Calculated properties

## B8ScSi2Y4 (#127)
DFT-r2SCAN results
net moment: 0.0 μB per atom